DFT results

CaBi3O6 in R-3, (12-32) surface, ending in Bi over Bi and O | r2SCAN meta-GGA | tensile surface stress averaged over directions -0.1 N/m
Y₇SbAs₅ in Cmcm | r2SCAN+rVV10 | resistivity times mean free path along worst axis 108 ×10⁻¹⁶ Ω m²
rhombohedral GaGeTe(0001) with an orthorhombic SrV₂O₆(001) overlayer | r2SCAN+rVV10 | work of separation 0.27 J/m² | shortest distance across 3.23 Å | interface dipole -0.01 eV
TlCuUS₄ in P2₁/m | r2SCAN meta-GGA | magnetisation 0.10 T | spin polarisation at Fermi level 48 %
Ba₂Zn₃InGa₄ in P-4m2 | r2SCAN meta-GGA | mean interband ε2 from 800 to 2500 nm 23
bismuth scandate (BiScO₃) in R3m | r2SCAN meta-GGA | strongest infrared line 502 cm-1 | strongest infrared line's intensity 1719 km/mol | total infrared intensity 5038 km/mol | highest polar longitudinal frequency 671 cm-1
Hf₂ZrNb₂S₁₀ in P3m1, Bi atom occupying a Nb lattice site (site 1 of 2), substitution level 1/6 | PET-OMat-S (machine-learned potential) (remark: doubtful: it includes the strain energy of another functional's geometry) | substitution energy 2.46 eV
Cs₄PuBr₆ in Cmce | r2SCAN+U | sizes of spin moments (with spin-orbit coupling, Pu) 5.43 μB | net spin moment (with spin-orbit coupling) 5.87 μB per formula unit
K2Np3SnS8 in R3m | r2SCAN+rVV10 | energy above hull 134 meV/atom | cohesive energy 4.71 eV/atom | density 4.51 g/cm³ | formation energy with spin-orbit coupling -1.520 eV/atom
Cs₃Ce₂PuTe₆ in C2/m | r2SCAN+rVV10 | magnetic moment 0.58 μB per atom
CaCeBi in I4/mmm | r2SCAN+rVV10 | site moments (Ce) 1.39 μB
DyMoB₄ in Pbam, electrons as charge carriers | HSE06 hybrid DFT | Seebeck coefficient at 300 K (doping 1e+18 per cm³) -556 μV/K | Seebeck coefficient at 300 K (doping 1e+19 per cm³) -360 μV/K | Seebeck coefficient at 300 K (doping 1e+20 per cm³) -182 μV/K | Seebeck coefficient at 300 K (doping 1e+21 per cm³) -63 μV/K
SrTa₂Ir₂ in I4/mmm | r2SCAN meta-GGA | shear modulus 60.6 GPa | Young's modulus 159 GPa | Poisson ratio 0.31 | density 13 g/cm³ | hydrostatic bulk modulus 138 GPa | universal anisotropy index 0.22
Na0.5Ag0.5SbO3/LaGaO3 on Na0.5Ag0.5SbO3(001) | a dielectric-dependent hybrid with spin–orbit coupling (remark: this method failed a lab check: barrier for electrons) | electron barrier from the first layer into the second 3.587 eV
V₅Ir in Cmmm | DFT (PBEsol) | lowest optical phonon at the zone centre (negative if imaginary) 145.8 cm⁻¹ | electron-phonon coupling constant λ 0.338 | electrons' mean free path at 300 K 7.240 nm
SrCa2LaPd in P4/mmm | r2SCAN meta-GGA | field gradient Vzz (Pd) 17.6 ×10²¹ V/m² | field gradient's asymmetry (Pd) 0.00 | quadrupole coupling size (Pd) 281 MHz | highest NQR line (Pd) 84.2 MHz